At the r²SCAN level, the sodium bismuth fluoride NaBiF4 (R-3m, rhombohedral) shows a cell volume (hexagonal axes) of 266.8 Å³, a number of atoms in the cell of 18 and a volume per atom of 14.82 Å³.

At the r2SCAN+U+rVV10 level, Fe$_{2}$BrF$_{5}$ (P4/nbm, tetragonal) shows a volume of the unit cell (16 atoms) of 252.3 Å³ and a volume per atom of 15.77 Å³.

At the DFT-LDA level, SnZnO$_{2}$ (P4mm, tetragonal) shows a unit cell volume of 190.7 Å³, a number of formula units Z of 3 and a volume per atom of 15.89 Å³.

At the MACE-MPA-0 (machine-learned potential) level, CuInO$_{2}$ (P3m1, trigonal) shows a conventional cell volume of 58.00 Å³ and a number of formula units Z of 1.

At the GGA-PBEsol level, CoNi$_{3}$ (P4/nmm, tetragonal) shows a volume of the unit cell of 83.08 Å³ and a number of formula units Z of 2.

According to SevenNet-0 (machine-learned potential), Ti$_{3}$WGe$_{8}$ (Amm2, orthorhombic) (remark: doubtful: it relaxed to a cell whose proportions differ from the given one's by over 8%) has a cell volume (Z = 2) of 391.2 Å³.

At the GGA-PBEsol level, ScAlN2 (P4/mmm) shows a volume of the conventional unit cell of 39.79 Å³, a number of formula units Z of 1 and a volume per atom of 9.948 Å³.

At the GGA-PBEsol level, C40 VSi2 (P6222) shows a cell volume V (9 atoms) of 111.9 Å³.

At the r²SCAN level, NaScBi2Sb2 (Pm) shows a cell volume of 168.6 Å³ and a number of formula units Z of 1.

At the r2SCAN+U level, PbCu32Hg15O64 (I-4) shows a unit-cell volume (Z = 2) of 2477 Å³.

At the GGA-PBEsol level, HfHg2 (Fd-3m) shows a unit-cell volume of 501.1 Å³ and a number of formula units Z of 8.

At the r²SCAN level, VCo$_{2}$Si$_{3}$ (R3m, rhombohedral) shows a cell volume (hexagonal axes) of 231.3 Å³, a number of atoms in the cell of 18 and a volume per atom of 12.85 Å³.

According to BEEF-vdW, RuSn$_{4}$ (P3$_{1}$21, trigonal) has a unit cell volume (15 atoms) of 363.2 Å³.

According to r²SCAN, double perovskite Sm$_{2}$MgIrO$_{6}$ has a cell volume V of 237.2 Å³ and a number of formula units Z of 2.

At the TM level, Mg$_{2}$GeSe$_{4}$ (Fd-3m, cubic) shows a volume of the conventional unit cell (56 atoms) of 1271 Å³ and a volume per atom of 22.70 Å³.

At the GGA-PBE level, TiNb (Pm-3m, cubic) shows a volume of the conventional unit cell (Z = 1) of 34.74 Å³ and a volume per atom of 17.37 Å³.

According to r2SCAN+U, Ba$_{10}$Mg$_{2}$Al$_{2}$RuTa$_{2}$W$_{3}$O$_{30}$ (Immm, orthorhombic) has a conventional cell volume of 1307 Å³ and a number of atoms in the cell of 100.

According to WC, SnSi3 (R3m) has a unit cell volume (hexagonal axes) of 279.9 Å³ and a number of formula units Z of 3.

At the GGA-PBE level, Sr$_{2}$AgAuGe$_{2}$ (P-6m2, hexagonal) shows a cell volume V (6 atoms) of 157.6 Å³.

At the r²SCAN level, Sr2AuIn5 (Cmcm) shows a unit cell volume (32 atoms) of 902.1 Å³ and a volume per atom of 28.19 Å³.

According to HSE, AgZn$_{2}$AlS$_{4}$ (I-42m, tetragonal) has a volume of the conventional unit cell (16 atoms) of 329.8 Å³.

According to r2SCAN+rVV10, CaAu$_{2}$Te$_{2}$ (P-3m1, trigonal) has a unit-cell volume (Z = 1) of 140.8 Å³ and a volume per atom of 28.16 Å³.

According to PET-OMat-S (machine-learned potential), Fe4Sn3 (I4/mmm) has a unit cell volume (14 atoms) of 237.2 Å³ and a volume per atom of 16.94 Å³.

According to r²SCAN, Mg$_{2}$CuInS$_{4}$ (I-42m, tetragonal) has a volume of the unit cell (Z = 2) of 350.1 Å³ and a volume per atom of 21.88 Å³.

According to r²SCAN, Zr$_{2}$GeSiO$_{8}$ (P2/m, monoclinic) has a volume of the conventional unit cell of 128.8 Å³ and a number of formula units Z of 1.

According to SevenNet-l3i5 (machine-learned potential), MgHg2Se3 (Imm2) has a cell volume V (Z = 2) of 356.3 Å³.

According to BEEF-vdW, Ca$_{2}$Au$_{3}$Ga (R-3m, rhombohedral) has a unit cell volume (hexagonal axes, 18 atoms) of 398.6 Å³.

According to GGA-PBEsol, InSbSe$_{2}$ (C2/m, monoclinic) has a unit cell volume (Z = 4) of 474.0 Å³.

According to DFT-LDA, PuGe (Pnma) has a cell volume V (Z = 4) of 167.8 Å³.

According to r²SCAN, MgAu4Ga (Cmmm) has a cell volume (12 atoms) of 205.8 Å³ and a volume per atom of 17.15 Å³.

At the GGA-PBEsol level, Cs$_{2}$Pt$_{2}$NiSe$_{4}$ (Fmmm, orthorhombic) shows a cell volume (Z = 4) of 1011 Å³.

According to r²SCAN, Zn$_{3}$Au$_{2}$O$_{6}$ (Cccm, orthorhombic) has a unit cell volume (44 atoms) of 597.1 Å³.